First-principles data

Within DFT-PBEsol, Cs3HSe2O8 (C2/m) is found to have a volume of the conventional unit cell of 540.6 Å³ and a number of atoms in the cell of 28.